## Mg2Si2AsP3 (C2, #5)
r²SCAN results
highest phonon frequency: 507 cm-1
highest longitudinal phonon frequency at gamma: 507 cm-1
mean phonon frequency: 279 cm-1
Debye temperature of the mean phonon frequency: 535 K
widest phonon gap: 25 cm-1
zero point energy: 51.9 meV/atom

## V4SiSe8 (F-43m)
r²SCAN results
remark: may be too low, without LO-TO splitting
highest phonon frequency: 374 cm-1